Computed values

Crystal; Space group; Functional; Result
indium aluminum antimonide (InAl2Sb3); P1, no. 1; PET-OMAD-S (machine-learned potential); "unit cell volume 369.7 Å³; number of formula units Z 2"
EuFCl; P4/nmm; mBEEF; "volume of the conventional unit cell 121.2 Å³; number of atoms in the cell 6; volume per atom 20.20 Å³"